First-principles data

manganese iron silicide (Mn2FeSi) (F-43m)
functional: DFT-r2SCAN
density: 7.13 g/cm³
ΔE vs. competing phases: 53 meV atom⁻¹
cohesive energy Ec: 4.17 eV/atom
DOS at EF: 0.39 per eV per atom

CaPt3Ge (P4mm)
functional: r2SCAN+rVV10
volume: 18.3 Å3/atom

FeCoAl intermetallic (P3m1)
functional: DFT-r2SCAN
ΔHf: -0.29 eV/atom

amorphous Si63B21Mg16 oxynitride with 22% N
functional: DFT-r2SCAN
remark: a learned potential made the glass
dielectric constant κ (static): 5.766

F1 Ga1 O1 (P4_12_12)
functional: DFT-r2SCAN
Kurtz–Perry effective second-harmonic generation coefficient dKP: 0.00 pm/V
maximum SHG coefficient d for parallel pump and harmonic polarizations: 0.00 pm/V

Nb2MoZn intermetallic (P4/mmm)
functional: DFT-r2SCAN
elastic modulus c11: 308 GPa
elastic modulus c12: 136 GPa
elastic modulus c13: 134 GPa
elastic modulus c33: 242 GPa
elastic modulus c44: 77.1 GPa
elastic modulus c66: 89.3 GPa

As8 Cd4 Ge3 Sn1 (I-4m2)
functional: DFT-r2SCAN
volume: 26.2 Å3/atom

aluminum bismuth antimonide (Al2BiSb) (I-42d), V(Al) center, in the growth that favours it most
functional: r2SCAN+rVV10 with HSE06 band edges
remark: further charges may be stable
formation energy ΔEf with the Fermi level at the center of the bandgap: 1.99 eV

tin niobium telluride (SnNb2Te4) (P2_1/c)
functional: r2SCAN+rVV10
g(EF): 0.028 per eV per atom

IrAs2.25Sb0.75 (Im-3), random alloy
functional: DFT-r2SCAN
energy of mixing: 49.0 meV atom⁻¹
interaction parameter of mixing Ω_mix: 0.349 eV per shared site
density: 9.03 g/cm³
volume expansion relative to Vegard's rule: 0.4 %

thallium yttrium telluride (TlYTe2) (R-3m)
functional: r2SCAN+rVV10
ΔHf: -1.25 eV/atom

amorphous C52Si34H14 at 2.204 g/cm³
functional: r2SCAN+rVV10
remark: a learned potential made the glass
Cahill minimum lattice thermal conductivity at room temperature: 1.5 W/m-K
glass-limit thermal conductivity from Cahill's formula for T ≫ ΘD: 2.2 W/m-K
speed of sound (longitudinal): 9.16 km/s
shear-wave velocity VS: 5.59 km/s